Calculated properties

Cs4RbKAs2 (space group P-6m2) was studied in r²SCAN+rVV10, where its energy above hull equals 1 meV/atom, its cohesive energy equals 1.84 eV/atom and its density equals 3.82 g/cm³.

Within r2SCAN, La8IrIn2 (space group C2/m) is found to have an interband ε2 (0.5 eV) of 71, an interband ε2 (0.75 eV) of 53, an interband ε2 (1 eV) of 40, an interband ε2 (1.25 eV) of 35, an interband ε2 (1.5 eV) of 33 and an interband ε2 (2 eV) of 23.

Within r²SCAN + spin-orbit coupling, FeCo14Ni (space group Amm2) is found to have an orbital moments (spins along b, Ni) of 0.039 μB and an orbital moments (spins along c, Ni) of 0.039 μB.

Within r2SCAN, LaAuAsO (space group P4/nmm) is found to have a resistivity times mean free path along worst axis of 43.0 ×10⁻¹⁶ Ω m².

Within r2SCAN, ZrCu2Zn (space group Fm-3m) is found to have a net magnetic moment of 0.0 μB/atom.

Ba2SnIr3O12 (space group C2) was studied in HSE06, where its sizes of the largest moments within atomic spheres (Ir) equals 1.07 μB and its sizes of the largest moments within atomic spheres (O) equals 0.19 μB.

MnMoF6 (space group R-3) was studied in r²SCAN+rVV10, where its volume equals 13 Å³/atom.

Within HSE06 + spin-orbit coupling, hole carriers in SrRh2(SeO3)4 (space group P2/m) is found to have a highest power factor over relaxation time (300 K) of 9.7 ×10¹⁰ W/(m K² s), a highest power factor over relaxation time (600 K) of 14 ×10¹⁰ W/(m K² s) and a highest power factor over relaxation time (900 K) of 17 ×10¹⁰ W/(m K² s).